Task: estimate the at 0 K, r2SCAN+D4 result for SbBrF2 [Pca21].
Answer: largest clamped Pockels coefficient r 19.35 pm/V, largest clamped n³r 159.2 pm/V and clamped n³r over the permittivity along the field in the best direction 19.37 pm/V